Formula, Space group, Case, Method, Remark, Result
Br3SbYb3, Pm-3m, -, r2SCAN+rVV10, -, Yb 5d orbital occupancy per atom 1.3; EF-referenced center of mass of the occupied Yb 5d partial DOS -4.64 eV; Yb 4f orbital occupancy per atom 13.9; EF-referenced center of mass of the occupied Yb 4f partial DOS -0.27 eV; Sb 5s orbital occupancy per atom 1.3; EF-referenced center of mass of the occupied Sb 5s partial DOS -9.90 eV
AlPdRhTa, I4/mmm, -, HSEsol, -, polycrystalline shear wave velocity 3.136 km s⁻¹; Debye characteristic temperature from elastic data 429.1 K
AgIn2La, Cmcm, -, DFT-r2SCAN, -, width of the hyperbolic region 0.00 eV; mean interband ε″ (800–2500 nm) 35
Sr3Mg2Cu2As4, P-3m1, -, DFT-r2SCAN, -, total (electronic + ionic) dielectric constant 16.0
Ag2CdSe3SiTe, Cm, thulium-for-cadmium substitution (Tm_Cd), r2SCAN+rVV10 with HSE06 band edges, 4f levels left out, charge-state transition level (0/+1) referenced to the VBM 1.19 eV; charge-state transition level (0/+1) under the CBM 0.02 eV
Ga2S4Sc, R-3m, -, linear response in r2SCAN, -, λep (r2SCAN) 0.56
orthorhombic GePt, -, +1.5% biaxial strain in the (100) plane, DFT (LDA), -, D(E) averaged from about 0.2 eV below to about 0.2 eV above EF 0.296 states/eV per atom
CmZnSbO, P4/nmm, -, DFT-r2SCAN, -, me* 0.21 m_e
Na2NpPbS4, P2/m, -, r2SCAN shifted to the HSE06 gap, -, zero-frequency electronic refractive index 2.44; high-frequency dielectric constant ε∞ 5.95; optical constant n at 589 nm 2.64; Δn(λ → ∞) 0.264; Δn(589 nm) 0.364; optical absorption edge at 1 μm⁻¹ (direct transitions only) 1.98 eV
BeMg2Te4Zn, I-4, -, DFT-r2SCAN, -, calculated density 4.47 g/cm³; energy relative to the most stable decomposition products 28 meV/atom; cohesive energy 2.98 eV per atom
Mg2O6SbSc, R3, -, DFT-r2SCAN, -, largest linear electro-optic coefficient 3.80 pm/V; largest EO figure of merit n³r 26.4 pm/V; largest electro-optic n³r normalised to the permittivity along the field 1.95 pm/V
AgPd5S, P4/mmm, -, DFT-r2SCAN, -, theoretical E_gap 0.00 eV
CoCuNiSn2, P3m1, on the lattice of CoNiCuAl2, DFT-PBEsol, -, theoretical E_gap 0.00 eV
Fe7O20P4, P-1, -, r2SCAN+U, -, Nv at room temperature 6.8e+20 per cm³; E(VB) − E(VB−1) in the spin channel of the valence-band maximum 0.76 eV; separation of the valence-band edges of the two spin channels 0.56 eV
BaZn2O3, Immm, -, r2SCAN+rVV10, -, max. AOFM for longitudinal acoustic waves 0.66 10⁻¹⁵ s³/kg; largest Brillouin scattering figure of merit n⁷p²/ρv 15.3 10⁻⁹ m² s/kg; pressure coefficient of the mean refractive index -0.86 10⁻³ per GPa; maximum stress-optic coefficient 6.67 per TPa
PSY, Pnma, holes in the valence band, r2SCAN + SOC, "The undoped crystal's own electrons and holes change the coefficient by 10 μV/K or more up to 10¹⁹ per cm³ at 600 K and up to 10²⁰ at 900 K, and the second set's often at heavier doping and lower temperature too. Those values, of which some even have their sign reversed, hang on the gap, and on giving electrons and holes the same relaxation time. r2SCAN usually makes a gap too narrow. HSE06 gives these bands a gap of 0.89 eV", thermoelectric power (TEP) at 900 K with doping of 1e+18 per cubic centimetre -246 μV/K; thermoelectric power (TEP) at 900 K with doping of 1e+19 per cubic centimetre -126 μV/K; thermoelectric power (TEP) at 900 K with doping of 1e+20 per cubic centimetre 310 μV/K; thermoelectric power (TEP) at 900 K with doping of 1e+21 per cubic centimetre 166 μV/K
LaAgInGa2, I-4m2, -, DFT-r2SCAN, -, rigidity modulus 47.5 GPa; Young's modulus E 118 GPa; Poisson ratio 0.24; calculated density 7.60 g/cm³; B 76.7 GPa; A^U 0.13
Au2GaMn, Fm-3m, on the lattice of MnCu2Ga, DFT-r2SCAN, -, D(E) averaged from about 0.2 eV below to about 0.2 eV above EF 0.294 states/eV per atom; average Fermi velocity 9.767 10⁵ m/s; spin polarization near EF -16.72 %; largest single-site spin moment (m_max) 3.728 μ_B
Cd2SeTe, P3m1, -, r2SCAN+rVV10, -, mean Cd Bader volume 23.3 Å^3; mean Te Bader volume 42.8 Å^3; mean Se Bader volume 36.3 Å^3
AuCr4GaS8, F-43m, "zinc-for-gold substitution (Zn_Au), 1 in 4", DFT-HSE06, not the ground state, D(E) averaged from about 0.4 eV below to about 0.4 eV above EF 0.058 states/eV per atom; net μ_spin per cell 47 μ_B; largest single-site spin moment (m_max) 2.902 μ_B
CoO6PtY2, P21/c, -, r2SCAN+U, -, elastic stiffness constant C46 4.4 GPa
RaPo, Fm-3m, -, "r2SCAN, from the elastic constants", -, polycrystalline longitudinal sound velocity 2.52 km s⁻¹; polycrystalline shear wave velocity vs 1.44 km s⁻¹; Debye temperature θD calculated from elastic constants 125 K
Cu2FeRh2, R-3m, -, DFT-r2SCAN, -, "absorption cross section per particle volume (C_abs/V) for a small sphere immersed in water, 400 to 700 nm 12 μm²/μm³; absorption cross section per particle volume (C_abs/V) for a small sphere immersed in water, 700 to 1350 nm 4.1 μm²/μm³"
Sr6In2O, Fm-3m, -, WC, -, D(E) averaged from about 0.2 eV below to about 0.2 eV above EF 1.199 states/eV per atom
As2Pd2Pr, I4/mmm, -, DFT-r2SCAN, -, "TCR at room temperature 0.34 % per K; ρ(77 K) 7.0 uOhm cm; lowest 8 nm nanowire resistivity among the three axes at room temperature 38 uOhm cm; current-weighted electron mean free path at room temperature 5.5 nm; Drude scattering time τ at room temperature 7.3 fs; κe (Wiedemann–Franz, 300 K) 22 W m-1 K-1"
Ag2S4SiZn, I-4, -, DFT-HSE06, -, "HSE06 Fermi surface complexity factor for electrons 1; effective mass m* of electrons along the axis of smallest mass from the HSE06 hybrid functional 0.24 m_e; me* (HSE06, heaviest direction) 0.25 m_e; HSE06 minimum direct CB1–CB2 splitting near the CBM 0.79 eV; assured Nv*K* for electrons (HSE06) 1; assured conduction-band density of states effective mass at the HSE06 level 0.23 m_e"
FeNi6Pd, P-6m2, -, DFT-r2SCAN, -, unscreened Drude plasma frequency ħω_p 5.85 eV; lowest bare plasma energy over all polarisations 5.76 eV; Q_LSP (−ε′/ε″) at 633 nm 0.42; fraction of incident sunlight absorbed by an opaque specimen 30 %; daylight transmittance of a 10 nm film 17 %; width of the hyperbolic region 0.00 eV
NaCl-type AgF, -, -, HSE06 + SOC, -, Seebeck coefficient at zero doping and T = 900 K -350 μV/K
Cu3Se2Te2Ti, Cmm2, -, DFT-r2SCAN, -, zz component of the Se electric-field-gradient tensor in its principal axis system -12.8 ×10²¹ V/m²; Se-site field-gradient asymmetry parameter 0.30
NiO6RhSr2, I4/m, -, r2SCAN+U, -, E_above_hull 0.0 meV/atom; calculated density 5.99 g/cm³
MnFeCo2Ni4, Pmm2, -, SevenNet-0 (machine-learned potential), -, wavenumber of the lowest-lying optical phonon at the Brillouin zone centre (negative if imaginary) 115.2 1/cm
CoMgO12P3Ti, R3c, -, r2SCAN+U, -, E_above_hull 25 meV/atom; calculated density 3.22 g/cm³